Simulation summary

## AmO6Ra2Yb (Fm-3m, cubic)
r²SCAN results
energy above the ground-state hull: 0.0 meV atom⁻¹
cohesion energy: 5.47 eV/atom
ρ: 9.75 g/cc

## LiPu4O12 (P-1)
r2SCAN+U results
energy above the ground-state hull: 164 meV atom⁻¹
ρ: 7.45 g/cc

## CsF6NaNp (P-31c, trigonal)
r²SCAN results
energy above the ground-state hull: 46 meV atom⁻¹
cohesion energy: 4.83 eV/atom
ρ: 4.18 g/cc
formation enthalpy with spin-orbit coupling: -3.568 eV/atom

## C7H5N3S2 (P21/c)
r2SCAN+rVV10 results
energy above the ground-state hull: 249 meV atom⁻¹
cohesion energy: 4.99 eV/atom
ρ: 1.64 g/cc

## Au2Cs8S3 (Cmmm, orthorhombic)
r2SCAN+rVV10 results
energy above the ground-state hull: 81 meV atom⁻¹
cohesion energy: 2.68 eV/atom
ρ: 4.48 g/cc
formation enthalpy with spin-orbit coupling: -0.885 eV/atom

## Na6P2Pd (R-3m, rhombohedral)
r²SCAN results
energy above the ground-state hull: 4 meV atom⁻¹
cohesion energy: 2.39 eV/atom
ρ: 2.64 g/cc

## CaNi2O4 (C2/m, monoclinic)
r2SCAN+U results
energy above the ground-state hull: 98 meV atom⁻¹
ρ: 4.68 g/cc

## CoGaS7Sm3 (P63, hexagonal)
r²SCAN results
remark: 4f levels left out
energy above the ground-state hull: 16 meV atom⁻¹
ρ: 5.23 g/cc
net non-4f magnetic moment: 0.00 μB per formula unit

## K4PuSe8Y3 (R-3m, rhombohedral)
r2SCAN+rVV10 results
energy above the ground-state hull: 1 meV atom⁻¹
cohesion energy: 4.63 eV/atom
ρ: 4.66 g/cc
formation enthalpy with spin-orbit coupling: -1.997 eV/atom

## CuLaO5SrTl (P4mm, tetragonal)
r2SCAN+U results
energy above the ground-state hull: 7 meV atom⁻¹
ρ: 7.55 g/cc
formation enthalpy with spin-orbit coupling: -2.184 eV/atom

## BeGe2O6Sr (C2/c, monoclinic)
r²SCAN results
energy above the ground-state hull: 59 meV atom⁻¹
cohesion energy: 5.39 eV/atom
ρ: 4.27 g/cc

## Ba2YInS5 (Cmc21)
r2SCAN+rVV10 results
energy above the ground-state hull: 5 meV atom⁻¹
cohesion energy: 5.03 eV/atom
ρ: 4.45 g/cc

## K3Sc3US8 (R-3m)
r2SCAN+rVV10 results
energy above the ground-state hull: 13 meV atom⁻¹
cohesion energy: 5.06 eV/atom
ρ: 3.34 g/cc
formation enthalpy with spin-orbit coupling: -1.994 eV/atom

## AgTeO4 (Cccm)
r²SCAN results
energy above the ground-state hull: 80 meV atom⁻¹
cohesion energy: 3.40 eV/atom
ρ: 5.70 g/cc
formation enthalpy with spin-orbit coupling: -0.634 eV/atom

## Tl2Ag3(PO4)3 (C2/c)
r²SCAN results
energy above the ground-state hull: 1 meV atom⁻¹
cohesion energy: 4.40 eV/atom
ρ: 6.57 g/cc
formation enthalpy with spin-orbit coupling: -1.538 eV/atom

## Ag2F7Si (C2/c, monoclinic)
r2SCAN+rVV10 results
energy above the ground-state hull: 74 meV atom⁻¹
cohesion energy: 4.04 eV/atom
ρ: 5.22 g/cc